Calculated properties

When TlCu₂Te₂ in I4/mmm is calculated with r2SCAN+rVV10, the net magnetic moment is 0.00 μB/formula unit.

When Ba₄C₇ in P2₁2₁2₁ is calculated with r2SCAN+rVV10, the net moment is 0.00 μB/formula unit.

We ran r2SCAN+U on NbMoO₄ in Cmmm and found that its magnetic moment per formula unit is 0.00 μB.

When Hf2Fe3Sn in P63/mmc is calculated with PBEsol (remark: other calculations of this phase find no net moment), the net moment is 4.05 μB per formula unit.

We ran r2SCAN on quaternary Heusler MnCoNiSn in F-43m and found that its magnetic moment per formula unit is 5.97 μB.

When TlPF6 in P63/mmc is calculated with r2SCAN+rVV10, the total magnetic moment is 0.00 μB/formula unit.

When Cs₂TlMnCl₆ in Fm-3m is calculated with r2SCAN+rVV10 (remark: the magnetic order is undecided), the net magnetic moment per formula unit is 0.00 μB.

We ran LDA on CuZnCr₄O₈ in I-4m2 and found that its net magnetic moment is 0.00 μB/formula unit.

We ran r2SCAN+rVV10 on Li₃MgZnAl₇Sb₄Te₈ in P1 and found that its total magnetic moment is 0.00 μB per formula unit.

When TmLa in P-6m2 is calculated with PBE (remark: another spin order may be lower), the net magnetic moment is 1.12 μB per formula unit.

We ran PBEsol+SOC on K₂Pd₂CoS₄ in Fmmm (remark: other calculations of this phase find no net moment) and found that its magnetic moment is 1.00 μB per formula unit.

We ran PBE on Cr₂PtAu in Pmmm and found that its total magnetic moment per formula unit is 0.00 μB.